First-principles data

r2SCAN+rVV10 run on PdSnF8 (P-1) finished: K_0 = 34 GPa
r2SCAN run on CrCa3N3 (Cmcm), at a temperature of 600 K finished: κ_lat (a axis) = 3.8 W/mK, lattice thermal conductivity κ_l in the b direction = 4.1 W/mK, lattice thermal conductivity along the c axis = 4.8 W/mK
r2SCAN+U run on MnMg6O8 (Fm-3m) finished: K_0 = 152 GPa
r2SCAN, from the Fermi surface run on CdIn (I41md) finished: mean plasma frequency = 7.40 eV
r2SCAN run on ZnP2S6 (C2/c) finished: P–S nearest-neighbor distance = 1.98 angstrom, Zn–S nearest-neighbor distance = 2.32 angstrom
PBEsol run on Cu2WTa (Pm) finished: N(E) within ~0.2 eV of E_F = 0.498 states/eV per atom, ⟨v_F⟩ = 4.251 10⁵ m/s, Hill shear modulus = 49.67 GPa, modulus of elasticity (Hill average) = 138.4 GPa, Drude plasma energy ħω_p averaged over directions = 5.023 eV, (ρλ)_avg over directions = 10.86 10⁻¹⁶ Ω m²
HSE06 run on K2VI3F (Immm) finished: volume = 32.5 Å^3/atom
r2SCAN+rVV10 run on interface between Bi (0001) and B-type pentoxide-structured Ta2O5 (100) finished: separation between the metal and substrate slabs = 2.65 angstrom